Computed values

With r2SCAN meta-GGA, we obtain for Ca2Pt3 (Cmce) an elastic stiffness constant C$_{44}$ of 36.2 GPa, an elastic stiffness constant C$_{55}$ of 63.4 GPa and an elastic stiffness constant C$_{66}$ of 27.8 GPa. With r2SCAN+rVV10, we obtain for hexagonal barium bromide (at 300 K) a cubic-to-harmonic force ratio in percent at classical thermal displacements of 21, a percent of heat-carrying phonon scattering due to four-phonon processes of 16 and a percentage contribution of tunneling to thermal conductivity of 27. Calculations on Pm on Pd's site in BaPdS2 (Cmcm) (in the growth that favours it most) with r2SCAN+rVV10 with HSE06 band edges (remark: further charges may be stable) yield a formation energy (charge +1, Fermi level at VBM) of 1.20 eV. Calculations on Cd4AsI5 (P3m1) with r2SCAN+rVV10 yield a shear modulus of 7 GPa and an elastic modulus (E) of 18 GPa. With r2SCAN meta-GGA, we obtain for V5Cr4Al (P4/mmm) a mean atomic volume of 13.1 Å3/atom. Calculations on Sc$_3$Zr$_2$CN$_4$ (R$\bar{3}$m) with r2SCAN meta-GGA yield a magnetization M of 0.00 μB/atom. With r2SCAN meta-GGA, we obtain for a silicon vacancy defect adjacent to a substitutional arsenic impurity at the silicon site in zinc-blende Si$_{0.5}$Ge$_{0.5}$ (F$\bar{4}$3m) (an ordered alloy) (remark: As_Si–v_Si(+1) can rearrange into a lower defect) an E$_{bind}$ (energy released on pairing) for As$_\text{Si}^{•}$ + Vac$_\text{Si}^{×}$ -> (As$_\text{Si}$–Vac$_\text{Si}$)$^{•}$ of 0.18 eV. With r2SCAN with HSE06 band edges, we obtain for a substitutional oxygen impurity at the fluorine site in ZnRhF$_5$ (C2/c) (site 4e at 0 0.12 0.25) (remark: further charges may be stable) an ε(-/0) − E$_v$ of 2.40 eV and an E$_c$ − ε(-/0) of 0.83 eV. With r2SCAN+rVV10 with HSE06 band edges, we obtain for a WC(11$\bar{2}$0) contact to Ba$_2$TiSi$_2$O$_8$(100) (remark: this method failed a lab check: a barrier's change between two metals on one substrate) a Schottky barrier to the conduction band of 1.53 eV and a Schottky barrier to the valence band of 4.33 eV. Calculations on L12 Ni$_3$Co (Pm$\bar{3}$m) with r2SCAN meta-GGA (remark: doubtful: the cells may be in different spin or electronic states, so their differences needn't come from the stated change) yield a mean atomic volume of 10.6 Å3/atom. Calculations on C$_{10}$H$_{18}$Cl$_4$CoN$_2$O$_2$ (P$\bar{1}$) with r2SCAN+rVV10 yield a main component V$_{zz}$ of the EFG tensor at Co of -0.82 ×10²¹ V/m², a η$_Q$(Co) of 0.08, a magnitude of the Co quadrupole coupling constant of 8.32 MHz and a highest-frequency Co NQR line of 1.78 MHz. Calculations on a PtTeS/MoTe$_2$ heterobilayer with r2SCAN+rVV10 (remark: unreliable, as it has next to no gap) yield an interface binding energy of 17.3 meV/Å², an interlayer distance d of 3.47 Å and an interfacial dipole step ΔV of 0.490 eV. With HSE06 hybrid DFT, we obtain for interstitial carbon adjacent to a substitutional boron impurity at the carbon site in 4H-silicon carbide (remark: B_C–C_i(+1) has rearranged away from the named sites) a metastable ε(0/+) − E$_v$ of 3.01 eV and a metastable E$_c$ − ε(0/+) of 0.13 eV. Experimentally, Mg3BeAl8O16 (P63mc) has a refractive index of 1.72 (taaffeite, at 589 nm, mean index) and a size of the birefringence of 0.004 (taaffeite, single crystal, at 589 nm). With r2SCAN meta-GGA, we obtain for Mg$_3$BeAl$_8$O$_{16}$ (P6$_3$mc) an electronic dielectric constant of 2.92, an ionic contribution to the dielectric constant of 5.08, a refraction index of 1.71, a birefringence magnitude of 0.005, a sub-gap reflectivity R of 0.068 and an electronic dipole polarizability of 23.8 Å³ per formula unit. With rVV10, we obtain for a nanosheet of Sn$_2$ZnO$_3$ (Pmn2$_1$) (1 layer) a formation energy per atom of -1.28 eV per atom. Calculations on TaNb$_{12}$In$_3$ (Pmmm) with r2SCAN meta-GGA yield a Ta 5d partial density of states at the Fermi level per eV per Ta atom of 0.60, a Nb 4d partial density of states at the Fermi level per eV per Nb atom of 1.19, an In 5s partial density of states at the Fermi level per eV per In atom of 0.026 and an In 5p partial density of states at the Fermi level per eV per In atom of 0.29. When MgAs4 (P41212) is measured, the density is 4.62 g/cm³. Calculations on MgAs4 (P41212) with r2SCAN meta-GGA yield a volumetric mass density of 4.60 g/cm³ and an E$_{coh}$ per atom of 2.93 eV per atom. Calculations on PtS$_6$Cl$_2$ (P$\bar{1}$) with r2SCAN+rVV10 yield a shortest S–S distance of 2.04 Å, a shortest Pt–S bond length of 2.27 Å and a shortest Pt–Cl bond length of 2.31 Å. Calculations on Mo$_3$Ge$_2$Si$_4$ (Fmmm) with r2SCAN meta-GGA yield a volumetric mass density of 7.23 g/cm³, a ΔE vs. competing phases of 43 meV per atom, an E$_{coh}$ per atom of 5.14 eV per atom and a D(E$_F$) of 0.07 per eV per atom. With r2SCAN meta-GGA, we obtain for AgCuHgSiS4 (I-4) a formation energy per atom of -0.45 eV per atom. Measurements on NH4TcO4 (I41/a) find a density of 2.73 g/cm³. Calculations on scheelite-type NH$_4$TcO$_4$ with r2SCAN+rVV10 yield an energy above the ground-state hull of 97 meV per atom, an E$_{coh}$ per atom of 4.28 eV per atom and a volumetric mass density of 2.85 g/cm³. With r2SCAN+U+rVV10, we obtain for the (1 1 $\bar{1}$) surface of monoclinic gadolinium molybdate an E$_{surf}$ of 0.69 J m-2. With HSE06 with spin–orbit coupling, we obtain for AgAuP$_3$ (C2/m) a Seebeck coefficient α at 300 K without doping of -310 μV/K, a Seebeck coefficient α at 600 K without doping of -189 μV/K and a Seebeck coefficient α at 900 K without doping of -154 μV/K. With r2SCAN+U, we obtain for barium chromate(V) (C2) a magnetization M of 0.15 μB/atom.